Formula; Symmetry; System; Functional; Mean surface energy [J/m²]; Mean tensile surface stress averaged over directions [N/m]
(100)-oriented LaEr3S6 surface; P2_1/m; outermost layer S, subsurface Er and S and, on the other side, outermost layer S, subsurface Er, S and S; r²SCAN; 0.83; 0.0